formula; space group; case; measured; theory; remark; result
GdInO2; C2/m; -; -; r2SCAN; -; "density 7.73 g/cm³; energy above competing phases 41 meV/atom; cohesive energy 5.70 eV/atom; states at Fermi level 0.06 per eV per atom"
PbO2; P2/m; -; PbO2 (P42/mnm): density 9.37 g/cm³ (298 K), cohesive energy 232 kcal/mol; r2SCAN; -; "density 8.96 g/cm³; energy above competing phases 75 meV/atom; cohesive energy 3.72 eV/atom"
CuLiO; #139; -; -; r2SCAN; -; "density 4.23 g/cm³; energy above competing phases -2 meV/atom"
Mo7N16ReV4; #25; -; -; PBEsol; -; "density 7.70 g/cm³; energy above competing phases 69 meV/atom; states at Fermi level 0.33 per eV per atom"
Hf2N3Sc; #164; -; -; r2SCAN; -; "density 10.68 g/cm³; energy above competing phases 11 meV/atom; cohesive energy 7.22 eV/atom; states at Fermi level 0.24 per eV per atom"
N4Sc2W; #8; -; -; r2SCAN; -; "density 5.78 g/cm³; cohesive energy 6.33 eV/atom"
AuCu3-type In3Sc; #221; -; -; r2SCAN; -; "density 7.14 g/cm³; cohesive energy 3.20 eV/atom; states at Fermi level 0.518 per eV per atom"
YSbSe4; Pnma; -; -; r2SCAN+rVV10; -; "density 5.84 g/cm³; energy above competing phases 40 meV/atom; cohesive energy 4.00 eV/atom"
Ga5O4Ru; #10; -; -; r2SCAN; -; "density 6.40 g/cm³; energy above competing phases 193 meV/atom; cohesive energy 4.52 eV/atom; states at Fermi level 0.06 per eV per atom"
C12H12CoN8O2; #14; -; -; r2SCAN+rVV10; -; density 1.85 g/cm³
Al2MgSe4; #46; Ima2 order; -; HSE06; -; "density 3.727 g/cm³; mean distance to the nearest neighbour 2.401 Å; lattice constant a 7.985 Å; lattice constant b 8.035 Å; lattice constant c 10.95 Å"
CdO5Sr4; #166; -; -; r2SCAN; -; "density 5.56 g/cm³; energy above competing phases 15 meV/atom; cohesive energy 4.87 eV/atom"
ordered Fe2Ga0.5Al2.5; #123; spins alternating (100) planes; -; PBEsol; -; "density 5.806 g/cm³; mean distance to the nearest neighbour 2.469 Å"
LaP3Y2; #164; -; -; r2SCAN+rVV10; -; "density 4.66 g/cm³; energy above competing phases 16 meV/atom; cohesive energy 5.77 eV/atom; states at Fermi level 0.07 per eV per atom"
amorphous Fe73B14Sc13; -; -; -; r2SCAN; a learned potential made the glass; density 6.46 g/cm³
GaNi; #191; -; -; r2SCAN; -; "density 7.69 g/cm³; energy above competing phases -5 meV/atom; cohesive energy 4.14 eV/atom; states at Fermi level 0.37 per eV per atom"
CdInSbSe; R3m; -; -; HSE06; -; "density 5.512 g/cm³; mean distance to the nearest neighbour 2.710 Å; lattice constant a 4.517 Å; lattice constant c 21.89 Å; mean distance from the In site to its 4 nearest neighbours 2.749 Å"
Al2CdS4; #63; -; Al2CdS4 (I-4): density 3 g/cm³; r2SCAN; -; "density 2.97 g/cm³; energy above competing phases 39 meV/atom; cohesive energy 3.99 eV/atom"
BaFeN2; #64; -; -; r2SCAN; -; "density 5.81 g/cm³; energy above competing phases -18 meV/atom; cohesive energy 4.65 eV/atom"
Si–Al–O–N glass (22.5 at.% Si, 13.8 at.% Al, 59.9 at.% O and 3.8 at.% N); -; -; -; r2SCAN+rVV10; a learned potential made the glass; "density 2.469 g/cm³; Young's modulus 85.484 GPa; mean coordination of the cations 4.036; mean bond length 1.688 Å; formation energy -2.869 eV/atom"
YMg3Ru; P21/m; -; -; r2SCAN; elastically unstable; density 3.98 g/cm³
Ba8W16SiO51(TeO3)7; Cm; -; -; r2SCAN; -; "density 6.62 g/cm³; energy above competing phases 18 meV/atom; cohesive energy 5.87 eV/atom"
LaNi2Pb; #51; -; -; r2SCAN; -; "density 9.423 g/cm³; mean distance to the nearest neighbour 2.603 Å; lattice constant a 5.368 Å; lattice constant b 4.113 Å; lattice constant c 7.399 Å; mean distance from Pb to its 4 nearest neighbours 2.712 Å"
BeSc2Te4; Pnma; -; -; r2SCAN+rVV10; -; "density 5.13 g/cm³; energy above competing phases 38 meV/atom; cohesive energy 4.31 eV/atom"